DFT results

Crystal & Symmetry & Functional & Conventional cell volume (12 atoms) [Å³] \\
\hline
tetragonal TiVO4 & I-4m2, no. 119 & GGA-PBEsol & 131.2 \\